{"formula": "tetragonal Cs4(OCN)Cl3", "sg": "I4mm, No. 107", "xc": "r2SCAN", "cell volume V (Z = 2) [Å³]": 616.2}
{"formula": "cubic perovskite BaTiO3", "xc": "PBE+U", "cell volume V (Z = 1) [Å³]": 65.67, "volume per atom [Å³]": 13.13}
{"formula": "hexagonal BaPt", "sg": "P63/mmc, No. 194", "xc": "HSE06", "cell volume V [Å³]": 122.2, "number of atoms in the cell": 4, "volume per atom [Å³]": 30.54}
{"formula": "wurtzite ZnTe", "sg": "P63mc", "xc": "Stillinger-Weber (force field)", "cell volume V (Z = 2) [Å³]": 113.5, "volume per atom [Å³]": 28.39}
{"formula": "SrCa3Pb12", "sg": "Im-3m", "xc": "PET-OMAD-S (machine-learned potential)", "cell volume V [Å³]": 931.8, "number of atoms in the cell": 32, "volume per atom [Å³]": 29.12}
{"formula": "monoclinic Cu3Sn4", "sg": "C2/m, No. 12", "xc": "PBEsol", "cell volume V [Å³]": 275.7, "number of formula units Z": 2}
{"formula": "Fe2O3", "sg": "R-3c", "xc": "PBEsol", "remark": "doubtful: two programs disagree under PBEsol", "cell volume V (hexagonal axes, 30 atoms) [Å³]": 252.1}
{"formula": "cubic SrZn5", "sg": "F-43m, No. 216", "xc": "r2SCAN+SOC", "cell volume V (Z = 4) [Å³]": 447.3}
{"formula": "zinc-blende SnGe", "xc": "RPBE", "cell volume V [Å³]": 246.6, "number of formula units Z": 4}
{"formula": "L10 PdPt", "xc": "MS2", "cell volume V (2 atoms) [Å³]": 29.45}
{"formula": "hexagonal ScGaO3", "sg": "P63/mmc, No. 194", "xc": "SevenNet-l3i5 (machine-learned potential)", "cell volume V (10 atoms) [Å³]": 113.4}
{"formula": "MgPtAuIn", "sg": "P4mm", "xc": "r2SCAN", "cell volume V (Z = 1) [Å³]": 70.44}
{"formula": "EuCuSb", "sg": "P63/mmc", "xc": "r2SCAN", "cell volume V (Z = 2) [Å³]": 148.0}
{"formula": "monoclinic ZnCdNbN3", "sg": "Cm, No. 8", "xc": "r2SCAN", "cell volume V [Å³]": 671.2, "number of formula units Z": 8}
{"formula": "half-Heusler ScRhTe", "xc": "AM05", "cell volume V (12 atoms) [Å³]": 241.3}
{"formula": "hexagonal HfVN2", "sg": "P-6m2, No. 187", "xc": "r2SCAN", "cell volume V (Z = 1) [Å³]": 40.33, "volume per atom [Å³]": 10.08}